DFT results

orthorhombic CsTmZnTe3 [Cmcm], point defect Mg_Tm
functional: HSE
remark: further charges may be stable; 4f levels left out
(−1/+1) thermodynamic transition level above the valence band edge: 0.11 eV
(−1/+1) thermodynamic transition level below the conduction band edge: 1.98 eV

rhombohedral MgCdSe2 [R3m], point defect N_Se, Wyckoff position 3a (0, 0, 0.37)
functional: r²SCAN+rVV10 with HSE06 band edges
remark: further charges may be stable
(−1/0) thermodynamic transition level above the valence band edge: 0.39 eV
(−1/0) thermodynamic transition level below the conduction band edge: 1.93 eV

melt-quenched amorphous Hf–O (33.3 at.% Hf and 66.7 at.% O), point defect Ag_i, site average
functional: HSE
remark: this method failed its lab check; a learned potential made the glass
(−1/0) thermodynamic transition level above the valence band edge: 4.01 eV
(−1/0) thermodynamic transition level below the conduction band edge: 1.60 eV
(−1/+1) thermodynamic transition level above the valence band edge: 4.24 eV
(−1/+1) thermodynamic transition level below the conduction band edge: 1.38 eV

orthorhombic bismuth(III) selenide, point defect N_Se, Wyckoff 4c, x = 0.22, y = 0.25, z = 0.3
functional: HSE
(+2/+3) thermodynamic transition level above the valence band edge: 0.12 eV
(+2/+3) thermodynamic transition level below the conduction band edge: 1.41 eV

zircon-type hafnium silicate, point defect C_i
functional: r²SCAN with HSE06 band edges
remark: further charges may be stable
(−1/0) thermodynamic transition level above the valence band edge: 4.07 eV
(−1/0) thermodynamic transition level below the conduction band edge: 3.18 eV
(−2/−1) thermodynamic transition level above the valence band edge: 4.67 eV
(−2/−1) thermodynamic transition level below the conduction band edge: 2.57 eV

tetragonal BeGeN2 [I-42d], point defect V_N
functional: HSE
(0/+1) thermodynamic transition level above the valence band edge: 3.17 eV
(0/+1) thermodynamic transition level below the conduction band edge: 1.29 eV
(−1/0) thermodynamic transition level above the valence band edge: 3.79 eV
(−1/0) thermodynamic transition level below the conduction band edge: 0.67 eV

cubic SrLa2O4 [Fd-3m], point defect Cr_La
functional: r²SCAN with HSE06 band edges
(−1/0) thermodynamic transition level above the valence band edge: 3.93 eV
(−1/0) thermodynamic transition level below the conduction band edge: 1.22 eV
(−3/−1) thermodynamic transition level above the valence band edge: 4.76 eV
(−3/−1) thermodynamic transition level below the conduction band edge: 0.38 eV

wurtzite boron phosphide, point defect Ge_B
functional: HSE
(0/+1) thermodynamic transition level above the valence band edge: 1.65 eV
(0/+1) thermodynamic transition level below the conduction band edge: 0.06 eV

rhombohedral BiInSe3 [R3m], point defect Mg_In
functional: HSE
(−1/0) thermodynamic transition level above the valence band edge: 0.00 eV
(−1/0) thermodynamic transition level below the conduction band edge: 1.22 eV

monoclinic ZrO2 [P21/c], Mg on Zr's site
functional: HSE
(−2/0) thermodynamic transition level above the valence band edge: 1.36 eV
(−2/0) thermodynamic transition level below the conduction band edge: 3.85 eV

orthorhombic Sr2ScGaO5 [Ima2], point defect V_Ga
functional: r²SCAN with HSE06 band edges
remark: further charges may be stable
(+2/+3) thermodynamic transition level above the valence band edge: 0.03 eV
(+2/+3) thermodynamic transition level below the conduction band edge: 4.47 eV
(+1/+2) thermodynamic transition level above the valence band edge: 0.24 eV
(+1/+2) thermodynamic transition level below the conduction band edge: 4.27 eV
(0/+1) thermodynamic transition level above the valence band edge: 0.82 eV
(0/+1) thermodynamic transition level below the conduction band edge: 3.68 eV

ferroelectric LiTaO3 [R3c], interstitial H
functional: r²SCAN with HSE06 band edges
(−1/+1) thermodynamic transition level above the valence band edge: 4.58 eV
(−1/+1) thermodynamic transition level below the conduction band edge: 0.81 eV

bixbyite indium(III) oxide [Ia-3], point defect S_O
functional: r²SCAN
remark: the host may rearrange around S_O(+4); S_O(+4) may not be converged
(+2/+4) thermodynamic transition level above the valence band edge: -0.03 eV

Al4GeO8 [C2/m], interstitial H
functional: DD-RSH-CAM
(−1/+1) thermodynamic transition level above the valence band edge: 6.03 eV
(−1/+1) thermodynamic transition level below the conduction band edge: 2.11 eV

hexagonal Ba3(BO3)P [P63/mmc], point defect Gd_Ba, 2b (0, 0, 0.25)
functional: HSE
remark: 4f levels left out
(0/+1) thermodynamic transition level above the valence band edge: 2.21 eV
(0/+1) thermodynamic transition level below the conduction band edge: 0.06 eV

tetragonal MgHgCd2Se4 [I-42m], point defect V_Se
functional: DD-RSH-CAM
remark: further charges may be stable
(0/+2) thermodynamic transition level above the valence band edge: 1.44 eV
(0/+2) thermodynamic transition level below the conduction band edge: 0.67 eV